DFT results

At the r²SCAN+rVV10 with HSE06 band edges level, Sm on Cu's site in Cu2MoSe4 (P-42m) (remark: further charges may be stable) shows an unpaired electron count excluding 4f shells at charge +2 of 0.00, an unpaired electron count excluding 4f shells at charge +1 of 1 and an unpaired electron count excluding 4f shells at charge 0 of 0.00.

At the r²SCAN with HSE06 band edges level, the Pm_Ba defect in beta-K2SO4-type barium orthosilicate (Wyckoff 4c, x = 0.01, y = 0.25, z = 0.19) (remark: further charges may be stable) shows an unpaired electron count excluding 4f shells at charge +1 of 0.00 and an unpaired electron count excluding 4f shells at charge 0 of 1.

According to r²SCAN+rVV10 with HSE06 band edges, the Cs_Tb defect in CsTbZnSe3 (Cmcm) (remark: further charges may be stable) has an unpaired electron count excluding 4f shells at charge 0 of 0.00, an unpaired electron count excluding 4f shells at charge -1 of 1 and an unpaired electron count excluding 4f shells at charge -2 of 0.00.

According to r²SCAN with HSE06 band edges, the Dy_Zn defect in MgZn2(AsO4)2 (P2_1/c) has an unpaired electron count excluding 4f shells at charge +1 of 0.00, an unpaired electron count excluding 4f shells at charge 0 of 1 and an unpaired electron count excluding 4f shells at charge -1 of 0.00.

At the r²SCAN with HSE06 band edges level, Zr on Dy's site in DyNbO4 (I41/a) (remark: further charges may be stable) shows an unpaired electron count excluding 4f shells at charge +1 of 0.00 and an unpaired electron count excluding 4f shells at charge 0 of 1.

At the r²SCAN with HSE06 band edges level, Pr on Al's site in AlN (F-43m) shows an unpaired electron count excluding 4f shells at charge +1 of 1 and an unpaired electron count excluding 4f shells at charge 0 of 0.00.

According to r²SCAN with HSE06 band edges, the Mg_Tm defect in Tm3B5O12 (Pmna) (Wyck. 8i, x/a = 0.14, y/b = -0.0, z/c = 0.31) (remark: further charges may be stable) has an unpaired electron count excluding 4f shells at charge 0 of 1 and an unpaired electron count excluding 4f shells at charge -1 of 0.00.